At the DFT (PBEsol) level, In2Al5AsSbP5 (space group Cm) shows a volume of the conventional unit cell (Z = 2) of 648.6 Å³. At the r2SCAN+rVV10 level, Cs2RbBr3 (space group P4/mmm) shows a unit-cell volume (Z = 1) of 222.4 Å³. At the PET-OMat-S (machine-learned potential) level, CdSc2SnO6 (space group R3) shows a unit cell volume (hexagonal axes) of 382.2 Å³ and a number of atoms in the cell of 30. At the r2SCAN meta-GGA level, HfNb2C2 (space group Immm) shows a volume of the unit cell of 138.9 Å³, a number of atoms in the cell of 10 and a volume per atom of 13.89 Å³. According to PBE+U, Na6TiV2F18 (space group P-3m1) has a unit cell volume (27 atoms) of 378.5 Å³. At the r2SCAN meta-GGA level, PdB (space group P-3m1) shows a unit cell volume (Z = 2) of 44.30 Å³ and a volume per atom of 11.08 Å³. According to r2SCAN meta-GGA, LaMgSi2 (space group I41/amd) has a unit cell volume of 692.8 Å³, a number of formula units Z of 8 and a volume per atom of 21.65 Å³. According to PET-OMat-S (machine-learned potential), AuMnC2O6 (space group R-3) has a cell volume V (hexagonal axes) of 344.0 Å³ and a number of formula units Z of 3. According to Stillinger-Weber (force field), Hg4ZnS4Se (space group R3m) has a conventional cell volume (hexagonal axes) of 740.3 Å³ and a number of atoms in the cell of 30. According to GFN1-xTB (tight binding), SiSn (space group Fm-3m) has a unit cell volume (8 atoms) of 157.2 Å³ and a volume per atom of 19.65 Å³. At the r2SCAN+rVV10 level, Na8CaPdSc4O12 (space group P-1) shows a unit cell volume of 321.6 Å³ and a number of atoms in the cell of 26. According to DFT (PBE), FeB-type ThSi has a cell volume V of 194.2 Å³ and a number of formula units Z of 4.